According to r2SCAN meta-GGA, SrAg₈Al₄ [I4/mmm] has a ⟨q_Bader⟩(Sr) of 1.38 e, a ⟨q_Bader⟩(Ag) of -0.58 e and a ⟨q_Bader⟩(Al) of 0.81 e.

According to r2SCAN+U, KCu₂F₅ [Imma] has a ⟨q_Bader⟩(K) of 0.92 e, a ⟨q_Bader⟩(Cu) of 1.40 e and a ⟨q_Bader⟩(F) of -0.74 e.

According to r2SCAN meta-GGA, fcc ScH₂ has a ⟨q_Bader⟩(Sc) of 1.65 e and a ⟨q_Bader⟩(H) of -0.82 e.

According to r2SCAN+rVV10, KDySiSe₄ [P2₁] has a ⟨q_Bader⟩(K) of 0.84 e, a ⟨q_Bader⟩(Dy) of 1.91 e, a ⟨q_Bader⟩(Si) of 2.27 e and a ⟨q_Bader⟩(Se) of -1.25 e.

At the r2SCAN meta-GGA level, Li₂MnZr₆Cl₁₅ [I4/mmm] shows a ⟨q_Bader⟩(Li) of 0.92 e, a ⟨q_Bader⟩(Mn) of -1.99 e, a ⟨q_Bader⟩(Zr) of 1.85 e and a ⟨q_Bader⟩(Cl) of -0.73 e.

According to r2SCAN meta-GGA, LaYIr₄ [F4̄3m] has a ⟨q_Bader⟩(La) of 1.45 e, a ⟨q_Bader⟩(Y) of 1.76 e and a ⟨q_Bader⟩(Ir) of -0.80 e.

At the r2SCAN meta-GGA level, ZrFePt₂ [P4/mmm] shows a ⟨q_Bader⟩(Zr) of 1.78 e, a ⟨q_Bader⟩(Fe) of 0.33 e and a ⟨q_Bader⟩(Pt) of -1.05 e.

At the r2SCAN+rVV10 level, CsLiPb₂Br₆ [R3] shows a ⟨q_Bader⟩(Cs) of 0.86 e, a ⟨q_Bader⟩(Li) of 0.92 e, a ⟨q_Bader⟩(Pb) of 1.20 e and a ⟨q_Bader⟩(Br) of -0.70 e.

According to r2SCAN+rVV10, Gd3Au3Bi4 [I-43d] has a ⟨q_Bader⟩(Gd) of 1.63 e, a ⟨q_Bader⟩(Au) of -1.15 e and a ⟨q_Bader⟩(Bi) of -0.36 e.

At the r2SCAN meta-GGA level, Nb₂NiRuSn₂ [I4̄2d] shows a ⟨q_Bader⟩(Nb) of 1.19 e, a ⟨q_Bader⟩(Ni) of -1.01 e, a ⟨q_Bader⟩(Ru) of -1.31 e and a ⟨q_Bader⟩(Sn) of -0.03 e.

According to r2SCAN meta-GGA, Ca₂Mn₂Ni₁₅ [R3̄m] has a ⟨q_Bader⟩(Ca) of 1.36 e, a ⟨q_Bader⟩(Mn) of 0.65 e and a ⟨q_Bader⟩(Ni) of -0.27 e.

At the r2SCAN+U level, CeB₂O₄F [Pbca] shows a ⟨q_Bader⟩(Ce) of 2.33 e, a ⟨q_Bader⟩(B) of 2.43 e, a ⟨q_Bader⟩(O) of -1.59 e and a ⟨q_Bader⟩(F) of -0.81 e.